HSE06 + SOC gives AlP0.75Sb0.25/In0.5Al0.5P on GaAs(001) a conduction band lineup (In0.5Al0.5P measured from AlP0.75Sb0.25) of 0.248 eV, a valence band lineup (AlP0.75Sb0.25 measured from In0.5Al0.5P) of 0.447 eV, a calculated band gap of AlP0.75Sb0.25 of 1.504 eV and a calculated band gap of In0.5Al0.5P of 2.199 eV.

SevenNet-l3i5 (machine-learned potential) gives trigonal cadmium lead selenide CdPb2Se3 [P-3m1, No. 164] (same cell size and shape as MgPb2Se3) a min. optical phonon freq. at Γ (imag. as negative) of 42.24 cm^-1.